Simulation summary

r2SCAN+rVV10 shifted to the HSE06 gap gives Li4Tb3DyTe8 (space group R-3m) (remark: 4f levels left out) a calculated offset of the absorption onset above the band gap of 1.26 eV, a direct optical absorption onset E_onset at 10 μm⁻¹ of 2.82 eV, a linear absorption coefficient (direct transitions, 589 nm) of 0.00 per μm and a limiting efficiency of a 0.5-micrometre-thick solar cell based on the direct absorption spectrum of 3.8 %.

DFT-r2SCAN gives WCrB (space group Pmma) a calculated energy gap including spin-orbit interaction of 0.00 eV.

DFT-r2SCAN gives Li10N3I (space group P-6m2) a mean atomic volume of 13.3 Å³/atom.

DFT-r2SCAN gives a vacancy on the Al sublattice adjacent to a Ca atom occupying an Al lattice site in wurtzite AlN (remark: Ca_Al–v_Al can rearrange into a lower defect) a trap level Et − Ev (-2/-3) of 2.18 eV.

DFT-r2SCAN predicts that MnCoNiSi (space group F-43m) has a normalized volume derivative of the magnetic moment, (V/M)(dM/dV) of 0.51 and a bulk modulus of 193 GPa.

r2SCAN+rVV10 predicts that Na3Li2I3Br2 (space group I4/mmm) has an EFG Vzz (Li) of 0.069 ×10²¹ V/m², an EFG asymmetry parameter η at the Li site of 0.00, a Li NQCC (absolute value) of 0.067 MHz, a highest ν_NQR(Li) of 0.034 MHz, an EFG Vzz (Br) of -2.81 ×10²¹ V/m² and an EFG asymmetry parameter η at the Br site of 0.00.

r2SCAN + SOC predicts that hole-type charge carriers in InSiTe3 (space group C2/m) (remark: The undoped crystal's own electrons and holes change the coefficient by 10 μV/K or more up to 10¹⁸ per cm³ at 600 K and up to 10¹⁹ at 900 K, and the second set's often at heavier doping and lower temperature too. Those values, of which some even have their sign reversed, hang on the gap, and on giving electrons and holes the same relaxation time. r2SCAN usually makes a gap too narrow. HSE06 gives these bands a gap of 0.91 eV) has a thermoelectric power (TEP) at 900 K with doping of 1e+18 per cubic centimetre of -9 μV/K, a thermoelectric power (TEP) at 900 K with doping of 1e+19 per cubic centimetre of 369 μV/K, a thermoelectric power (TEP) at 900 K with doping of 1e+20 per cubic centimetre of 292 μV/K and a thermoelectric power (TEP) at 900 K with doping of 1e+21 per cubic centimetre of 123 μV/K.

SevenNet-l3i5 (machine-learned potential) predicts that tI16-B2CO (at 10 GPa) has a mean atomic volume of 6.1 Å³/atom.

DD-RSH-CAM gives antisite Ga on the N sublattice in ordered Sc0.125Ga0.875N (space group Cm) (2a site at (0.69, 0, 0.0)) (remark: further charges may be stable) a trap level Et − Ev (+4/+1) of 2.01 eV, a trap depth Ec − Et (+4/+1) of 1.75 eV, a trap level Et − Ev (+1/0) of 2.33 eV, a trap depth Ec − Et (+1/0) of 1.43 eV, a trap level Et − Ev (0/-1) of 3.06 eV and a trap depth Ec − Et (0/-1) of 0.71 eV.

r2SCAN+U gives BaCa2VF8 (space group P2/m) an a-axis hole effective mass of 2.9 m0.

r2SCAN+rVV10 predicts that molybdenum(100) on tungsten mononitride (10-10) has a separation work of 3.81 J/m², a shortest distance across the interface of 2.04 Å and a contact potential of -1.23 eV.

DFT-r2SCAN predicts that a (311)-oriented surface of Ba2IrTaO6 (space group Fm-3m) has a γ_surf of 1.59 J/m².

DFT-r2SCAN predicts that a dilute solid solution of silicon in V5Se4 (space group C2/m) (remark: it replaces Se) has a dissolution energy at saturation of 2.26 eV, a relaxation volume ΔV_rel of -3.5 Å³ per solute atom and an impurity moment μ_imp of 0.1 μ_B.

r2SCAN+rVV10 gives zirconium(0001) on hafnium nitride (100) a separation work of 3.20 J/m², a shortest distance across the interface of 2.35 Å and a contact potential of 2.23 eV.

r2SCAN+rVV10 predicts that Ba4ZnGa (space group P4/mmm) has a real part ε1 of the complex permittivity for 633 nm light of -4.5 and an ε2 at 633 nm of 12.

HSE06 + SOC predicts that the interface of AlGaN (Al content 12.5%) with AlGaN (Al content 56.25%), strained to GaN (10−10) (remark: this method failed a lab check: barrier for holes) has a valence band offset ΔEv (positive if lower in Al0.5625Ga0.4375N) of 0.267 eV.

DFT-HSE06 gives Hf2FePdBi2 (space group I-42d) a calculated band gap Eg of 1.02 eV.

DFT-r2SCAN gives NiAs-type MnSe (T = 300 K) a Λ_median of heat-carrying phonons of 7.0 nm, a median group velocity of heat-carrying phonons of 2.2 km s⁻¹ and a median τph (heat carriers) of 2.7 ps.

DD-RSH-CAM predicts that a vacancy on the S sublattice in KS2O3 (space group Cc) (4a site at (0.38, 0.14, 0.84)) (remark: further charges may be stable) has a trap level Et − Ev (0/-1) of 5.48 eV, a trap depth Ec − Et (0/-1) of 1.94 eV, a trap level Et − Ev (-1/-2) of 5.48 eV and a trap depth Ec − Et (-1/-2) of 1.93 eV.

DFT-r2SCAN predicts that NaMnAs (space group P4/nmm) (T = 600 K) has a phonon frequency at which cumulative κ_lat reaches 50% of the total of 61 1/cm and a phonon frequency at which cumulative κ_lat reaches 90% of the total of 149 1/cm.

DFT-r2SCAN predicts that Ni7InSb2 (space group I4/mmm) has an average Bader volume of Ni of 12.9 Å^3, an average Bader volume of In of 14.1 Å^3 and an average Bader volume of Sb of 19.9 Å^3.

r2SCAN+rVV10 gives Ba2Pd3AuBi4 (space group P-4m2) a DOS at EF with SOC of 0.43 per eV per atom.

r2SCAN with HSE06's shift gives a-Si0.66Y0.27Mg0.07O1.09N0.47 (remark: a learned potential made the glass) a calculated Tauc gap of 5.107 eV and a refractive index n at λ = 633 nm of 1.806.

r2SCAN+rVV10 predicts that chromium nitride (100) on tetragonal germanium dioxide (110) has a separation work of 1.34 J/m², a shortest distance across the interface of 2.02 Å and an interface dipole potential of -1.18 eV.

r2SCANh predicts that LiSc2O3 (space group Cmcm) has a calculated band gap Eg of 0.00 eV.

DFT-r2SCAN predicts that La3Zn2Ge4 (space group C2/m) has an interband part of Im ε(ω) at a photon energy of 3 eV of 14 and an interband part of Im ε(ω) at a photon energy of 5 eV of 8.0.

DFT-r2SCAN gives Ba2CaAlGe2 (space group Ibam) a site-averaged Ba spin moment (incl. induced contributions) of 0.42 μ_B.

DFT-r2SCAN predicts that Sr3InRhO6 (space group R-3c) has a mean phonon frequency ⟨ω⟩ for Sr atoms of 145 1/cm, a mean phonon frequency ⟨ω⟩ for In atoms of 170 1/cm, a mean phonon frequency ⟨ω⟩ for Rh atoms of 260 1/cm and a mean phonon frequency ⟨ω⟩ for O atoms of 390 1/cm.

DFT-PBEsol gives a (10-10)-oriented surface of Zr3RhGa5 (space group P-62m) (slab thickness = 17.2 Å) a γ_surf of 1.67 J/m².

DFT-r2SCAN gives tetragonal LaVO4 (space group I41/amd) a ratio of bulk to shear moduli (K/G) of 3.33, a longitudinal speed of sound of 5.91 km s⁻¹, a speed of sound (transverse waves) of 2.74 km s⁻¹, an average sound velocity of 3.09 km s⁻¹, a characteristic Debye temperature Θ of 371 K and an amorphous limit of the lattice thermal conductivity of 1.0 W/mK.

r2SCAN+rVV10 predicts that CaLa2Te4 (space group P2/m) (T = 300 K) has a Λ_median of heat-carrying phonons of 26 nm, a median group velocity of heat-carrying phonons of 1.4 km s⁻¹ and a median τph (heat carriers) of 19 ps.

r2SCAN with HSE06 band edges predicts that a La atom occupying a Li lattice site in ferroelectric LiNbO3 (space group R3c) (remark: further charges may be stable) has a number of unpaired electrons in the +3 charge state of 1, a number of unpaired electrons in the +2 charge state of 0.00 and a number of unpaired electrons in the +1 charge state of 1.